Computed values

compound & theory & remark & result \\
\hline
cubic LaB6(111)/hexagonal Si3N4(10-10) & r2SCAN+rVV10 & this method failed a lab check: work of separation & work of separation (WoS) 1.82 J/m2 \\
zinc-blende ZnTe(110)/TiO2(110) [P42/mnm] & r2SCAN+rVV10 & - & work of separation (WoS) 0.201 J/m2; shortest interatomic distance across the interface 2.15 angstrom; potential step due to the interface dipole 0.178 eV \\
orthorhombic Pd3Te2(010)/tetragonal HfSiS(001) & r2SCAN+rVV10 & - & work of separation (WoS) 0.85 J/m2; shortest interatomic distance across the interface 2.33 angstrom; contact potential difference Φ(film) − Φ(substrate) -0.01 eV \\
cubic Ar(110)/cubic InP(110) & r2SCAN+rVV10 & - & work of separation (WoS) 0.11 J/m2; shortest interatomic distance across the interface 3.54 angstrom; potential step due to the interface dipole -0.29 eV \\
hexagonal Co(0001)/hexagonal GaN(0001)B, fit 2 & r2SCAN+rVV10 & this method failed a lab check: work of separation & work of separation (WoS) 2.78 J/m2 \\
α-BaCu2S2(100)/cubic BaZrO3(100) & r2SCAN+rVV10 & - & work of separation (WoS) 1.24 J/m2; shortest interatomic distance across the interface 1.81 angstrom; potential step due to the interface dipole 2.39 eV \\
cubic BaTe(100)/ferroelectric orthorhombic ZrO2(100) & r2SCAN+rVV10 & - & work of separation (WoS) 0.787 J/m2; shortest interatomic distance across the interface 2.81 angstrom; potential step due to the interface dipole -0.794 eV \\
W(110) on top of Sn-terminated Ti2SnC(0001) (211 MAX structure) & r2SCAN+rVV10 & - & interfacial cleavage energy 3.52 J/m2; Wad (capped at 2γ_metal) 3.52 J/m2; equilibrium contact angle 96 degrees; interfacial separation 2.36 angstrom \\
cubic SrTiO3(100)/hexagonal CuScO2(11-20) & r2SCAN+rVV10 & - & work of separation (WoS) 1.64 J/m2; shortest interatomic distance across the interface 1.93 angstrom; potential step due to the interface dipole 0.83 eV \\
cubic TmMg(100)/orthorhombic TiSi(110) & r2SCAN+rVV10 & - & work of separation (WoS) 2.79 J/m2; shortest interatomic distance across the interface 2.71 angstrom; contact potential difference Φ(film) − Φ(substrate) -0.952 eV \\
Ni(001) on top of Ti-terminated Ti2AlN(0001) (211 MAX structure) & r2SCAN+rVV10 & this method failed its lab check & interfacial cleavage energy 5.88 J/m2; Wad (capped at 2γ_metal) 5.83 J/m2 \\
tetragonal LiOH(001)/tetragonal BiOBr(001) & r2SCAN+rVV10 & - & work of separation (WoS) 0.169 J/m2; shortest interatomic distance across the interface 2.53 angstrom; potential step due to the interface dipole -0.0420 eV \\
hexagonal Mg(0001)/hexagonal WN(0001) & r2SCAN+rVV10 & - & work of separation (WoS) 4.01 J/m2; shortest interatomic distance across the interface 2.07 angstrom; contact potential difference Φ(film) − Φ(substrate) -3.27 eV \\
TiO2(112) [I41/amd]/cubic CaO(100) & r2SCAN+rVV10 & - & work of separation (WoS) 0.39 J/m2; shortest interatomic distance across the interface 2.53 angstrom; potential step due to the interface dipole 0.93 eV \\
Ccce AuSn4(010) on P-3m1 TiSe2(0001) & r2SCAN+rVV10 & - & work of separation (WoS) 0.54 J/m2; shortest interatomic distance across the interface 2.64 angstrom; contact potential difference Φ(film) − Φ(substrate) -1.27 eV \\
trigonal Cs2PtC2(10-10)/hexagonal GaN(11-20) & r2SCAN+rVV10 & - & work of separation (WoS) 0.32 J/m2; shortest interatomic distance across the interface 3.34 angstrom; potential step due to the interface dipole -1.44 eV \\
bcc W(111)/hexagonal BN(0001) & r2SCAN+rVV10 & this method failed a lab check: work of separation & work of separation (WoS) 0.47 J/m2 \\
hexagonal TaS2(0001)/hexagonal Pd2Si(0001) & r2SCAN+rVV10 & - & work of separation (WoS) 1.59 J/m2; shortest interatomic distance across the interface 2.26 angstrom; contact potential difference Φ(film) − Φ(substrate) 1.39 eV \\
Cu(111) on top of MoO2(100) (tugarinovite structure) & r2SCAN+rVV10 & - & interfacial cleavage energy 1.44 J/m2; Wad (capped at 2γ_metal) 1.44 J/m2; equilibrium contact angle 103 degrees; interfacial separation 1.78 angstrom \\
Al3Sc(111) on top of NaF(001) (rock salt structure) & r2SCAN+rVV10 & this method failed a lab check: a work of adhesion's change between two substrates & interfacial cleavage energy 0.41 J/m2; Wad (capped at 2γ_metal) 0.41 J/m2; equilibrium contact angle 137 degrees \\
P-3m1 CaO2H2(0001) on P21/c LaVO4(010) & r2SCAN+rVV10 & - & work of separation (WoS) 0.48 J/m2; shortest interatomic distance across the interface 1.88 angstrom; potential step due to the interface dipole -1.71 eV \\
fluorite CaF2(111)/zircon-type ZrSiO4(100) & r2SCAN+rVV10 & - & work of separation (WoS) 1.21 J/m2; shortest interatomic distance across the interface 2.03 angstrom; potential step due to the interface dipole -0.800 eV \\
bcc V(110)/monoclinic As2Se3(010) & r2SCAN+rVV10 & this method failed a lab check: work of separation & work of separation (WoS) 2.94 J/m2 \\
R-3m NaYS2(0001) on C2/c Ta2O5(110) & r2SCAN+rVV10 & - & work of separation (WoS) 1.22 J/m2; shortest interatomic distance across the interface 2.21 angstrom; potential step due to the interface dipole -2.11 eV \\
P63/mmc Sc2O2S(0001) on Cmcm BaPdS2(110) & r2SCAN+rVV10 & - & work of separation (WoS) 0.43 J/m2; shortest interatomic distance across the interface 2.73 angstrom; potential step due to the interface dipole 0.82 eV \\
Cd(0001) on top of Mo2N(101) (anti-anatase structure) & r2SCAN+rVV10 & - & interfacial cleavage energy 1.98 J/m2; Wad (capped at 2γ_metal) 0.919 J/m2; equilibrium contact angle 0 degrees; interfacial separation 2.10 angstrom \\
cubic VN(100)/orthorhombic Fe3Al2Si4(001) & r2SCAN+rVV10 & - & work of separation (WoS) 2.30 J/m2; shortest interatomic distance across the interface 1.87 angstrom; contact potential difference Φ(film) − Φ(substrate) -0.247 eV \\
cubic TbHg(110)/CsCl-type HoHg(110) & r2SCAN+rVV10 & - & work of separation (WoS) 2.37 J/m2; shortest interatomic distance across the interface 3.20 angstrom; contact potential difference Φ(film) − Φ(substrate) -0.0654 eV \\
tetragonal CaO2(001)/cubic C(100) & r2SCAN+rVV10 & - & work of separation (WoS) 0.977 J/m2; shortest interatomic distance across the interface 1.30 angstrom; potential step due to the interface dipole 0.486 eV \\
bilayer SbS2 & r2SCAN+rVV10 & this method failed a lab check: work of separation & reversible work of separation per unit interface area 0.321 J/m2 \\
rhombohedral As(0001)/rock-salt KF(100), fit 2 & r2SCAN+rVV10 & this method failed a lab check: work of separation & work of separation (WoS) 0.191 J/m2 \\
cubic LaSe(100)/tetragonal BaSe3(100) & r2SCAN+rVV10 & this method failed a lab check: work of separation & work of separation (WoS) 2.05 J/m2 \\